First-principles data

We ran r²SCAN+rVV10 on Fe on the Ru site in Heusler VRu<sub>2</sub>Ga (site fraction 1/16) and found that its substitution energy is 1.0 eV.

When holes in the valence band of MgNb<sub>4</sub>O<sub>10</sub> (magnesium niobium oxide) [#1] is calculated with HSE06 with spin–orbit coupling, the thermopower at 600 K for a doping level of 1e+18 cm⁻³ is 760 μV K⁻¹, the thermopower at 600 K for a doping level of 1e+19 cm⁻³ is 561 μV K⁻¹, the thermopower at 600 K for a doping level of 1e+20 cm⁻³ is 363 μV K⁻¹ and the thermopower at 600 K for a doping level of 1e+21 cm⁻³ is 167 μV K⁻¹.

We ran HSE06 with spin–orbit coupling on free carriers (electrons) in CaAs<sub>2</sub>O<sub>6</sub> [#162] and found that its thermopower at 300 K for a doping level of 1e+18 cm⁻³ is -396 μV K⁻¹, its thermopower at 300 K for a doping level of 1e+19 cm⁻³ is -206 μV K⁻¹ and its thermopower at 300 K for a doping level of 1e+20 cm⁻³ is -66 μV K⁻¹.

When BaFe2Se4 [I4/m] is calculated with HSE06 (remark: not the ground state), the calculated E<sub>gap</sub> is 0.0 eV.

We ran HSE06 with spin–orbit coupling on free carriers (electrons) in AlGeS [#166] and found that its thermopower at 600 K for a doping level of 1e+18 cm⁻³ is -638 μV K⁻¹, its thermopower at 600 K for a doping level of 1e+19 cm⁻³ is -445 μV K⁻¹, its thermopower at 600 K for a doping level of 1e+20 cm⁻³ is -251 μV K⁻¹ and its thermopower at 600 K for a doping level of 1e+21 cm⁻³ is -95 μV K⁻¹.

When AgZn<sub>3</sub>InS<sub>5</sub> (silver zinc indium sulfide) [#1] is calculated with HSE06, the calculated lowest direct bandgap is 2.41 eV and the calculated band gap including spin-orbit coupling is 2.40 eV.

We ran r²SCAN on intermetallic Mg<sub>4</sub>InSn<sub>5</sub> [#123] and found that its mean net atomic charge of Mg from Bader analysis is 1.46 e, its mean net atomic charge of In from Bader analysis is 0.17 e and its mean net atomic charge of Sn from Bader analysis is -1.20 e.

When the 2D heterostructure GeBi<sub>2</sub>Te<sub>4</sub>/SnS is calculated with r²SCAN+rVV10, the binding energy between the layers is 18.44 meV/Å^2, the vdW gap width is 3.366 Å and the interface dipole potential step is 0.076 eV.

When intermetallic Y<sub>6</sub>Pd<sub>5</sub>Au [#71] is calculated with r²SCAN, the stiffness matrix element C<sub>44</sub> is 31.4 GPa, the stiffness matrix element C<sub>55</sub> is 36.0 GPa and the stiffness matrix element C<sub>66</sub> is 31.0 GPa.

We ran r²SCAN on GaSi<sub>3</sub> (gallium silicide) [#147] and found that its magnetic moment is 0.0 μB/atom.

We ran r²SCAN on Ca8PtIn2 [C2/m] (remark: metallic, and in good metals electrons carry most of the heat) and found that its K/μ is 1.86, its longitudinal sound velocity is 3.76 km/s, its shear-wave speed c<sub>s</sub> is 2.11 km/s, its v<sub>m</sub> is 2.34 km/s, its Debye characteristic temperature is 221 K and its minimum lattice thermal conductivity κ<sub>min</sub> is 0.44 W/m-K.

We ran r²SCAN+rVV10 on Fm-3m BaO(100) on I-4 Cu2ZnSnS4(001), fit 2 and found that its ideal work of separation is 1.15 J m⁻², its shortest distance across the interface is 1.88 Å and its interfacial dipole energy is -2.72 eV.

When In<sub>3</sub>GaSb<sub>4</sub> (indium gallium antimonide) [#115] is calculated with r²SCAN (remark: without LO-TO splitting), the ω<sub>max</sub>(Γ) is 204 cm^-1.

When KNi<sub>3</sub>(CO<sub>3</sub>)<sub>4</sub> [#155] is calculated with r²SCAN+U, the formation energy per atom is -1.5 eV atom⁻¹.

When BaCaTe<sub>2</sub> (barium calcium telluride) [#12] is calculated with r²SCAN+rVV10, the ∂E<sub>g</sub>/∂p is -74.2 meV/GPa, the calculated volumetric deformation potential of the energy gap is 2.63 eV, the calculated change in the smallest direct energy gap per unit volumetric strain is 2.02 eV and the hydrostatic bulk modulus is 35.5 GPa.

When Cs<sub>3</sub>TlMn<sub>2</sub>Cl<sub>8</sub> (cesium thallium manganese chloride) [#164] is calculated with r²SCAN+U+rVV10, the calculated lowest direct bandgap is 4.33 eV and the calculated band gap including spin-orbit coupling is 3.99 eV.